Al₂Pd₂Ti₃ (space group R3̄m) by r2SCAN meta-GGA -> palladium site moment 0.08 μB
La5Sc2Mg (space group I4mm) by r2SCAN meta-GGA -> dNN(La–La) 3.32 Å, nearest-neighbour bond length d(La–Mg) 3.51 Å, nearest-neighbour bond length d(La–Sc) 3.51 Å
amorphous Bi44Ge5Te51 oxide by r2SCAN+rVV10 (remark: a learned potential made the glass) -> minimum thermal conductivity κ_min at 300 K from the Cahill model 0.49 W/m·K, glass-limit thermal conductivity from Cahill's formula for T ≫ ΘD 0.51 W/m·K, longitudinal sound speed cL 2.84 km s⁻¹, transverse sound speed cT 1.55 km s⁻¹
B₂CaPd₈Y (space group P6/mmm) by r2SCAN meta-GGA -> occupation n_4d per Y atom 1.7, occupied Y 4d band center relative to the Fermi level -2.31 eV, occupation n_4d per Pd atom 9.3, occupied Pd 4d band center relative to the Fermi level -3.20 eV, occupation n_2p per B atom 2.4, occupied B 2p band center relative to the Fermi level -4.71 eV
Mn (space group R3̄m) by HSE06 hybrid DFT -> lowest Γ-point phonon frequency excluding acoustic modes (imaginary reported as negative) 46.59 cm⁻¹
O₆Sc₂Sr₃ (space group I4/mmm), (001)-plane biaxial strain: +2.4% by r2SCAN meta-GGA -> out-of-plane strain ε⊥ for the (001) orientation -1.499 %
AgAlSnTe₄ (space group I4̄) by HSE06 hybrid DFT -> calculated Eg 1.19 eV
ScRhGa5 (space group P4/mmm) by DFT (PBEsol) -> lowest Γ-point phonon frequency excluding acoustic modes (imaginary reported as negative) 91.62 cm⁻¹
Au(001) on Ga2O3(01−12) (corundum structure) by r2SCAN+rVV10 (remark: this method failed a lab check: a work of adhesion's change between two substrates) -> interfacial cleavage energy 1.03 J/m², W_adh (upper limit 2 × metal surface energy) 1.03 J/m², wetting angle θ 105 degrees
Y3Co8Zn (space group R3m) by r2SCAN meta-GGA -> dNN(Co–Co) 2.43 Å, nearest-neighbour bond length d(Y–Co) 2.78 Å, nearest-neighbour bond length d(Co–Zn) 2.79 Å
IrTa (space group P4/mmm) by SevenNet-l3i5 (machine-learned potential) -> isotropic shear modulus μ (Hill approximation) 62.06 GPa, E_VRH 173.7 GPa, second-order elastic constant C11 353.6 GPa, second-order elastic constant C12 250.7 GPa, second-order elastic constant C13 255.0 GPa, second-order elastic constant C33 353.2 GPa
Ca₄N₈TaZr₃ (space group R3̄m) by r2SCAN meta-GGA -> absorptive part of the interband relative permittivity at 0.5 eV 1.9, absorptive part of the interband relative permittivity at 0.75 eV 0.47, absorptive part of the interband relative permittivity at 1 eV 0.19, absorptive part of the interband relative permittivity at 1.25 eV 0.10, absorptive part of the interband relative permittivity at 1.5 eV 0.07, absorptive part of the interband relative permittivity at 2 eV 0.03
Ca₃Ni₆Sb₅ (space group Pmmn) by r2SCAN meta-GGA -> occupation n_3d per Ni atom 9.0, occupied Ni 3d band center relative to the Fermi level -1.77 eV, occupation n_5s per Sb atom 1.7, occupied Sb 5s band center relative to the Fermi level -10.05 eV, occupation n_5p per Sb atom 4.0, occupied Sb 5p band center relative to the Fermi level -3.55 eV
CuGa₃K₂Se₆ (space group C2/c) by r2SCAN+rVV10 -> energy above the ground-state hull 0.0 meV/atom, cohesive energy Ec 3.55 eV per atom, D_calc 4.43 g/cm³
CdO (space group Fm3̄m), -3% uniaxial strain parallel to [001] by WC+SOC -> average DOS within approximately ±0.2 eV of the Fermi level 0.163 states/eV per atom, mean Fermi speed 2.358 10⁵ m/s
CuMgO₇P₂ (space group C2) by r2SCAN meta-GGA -> elastic stiffness C46 9.6 GPa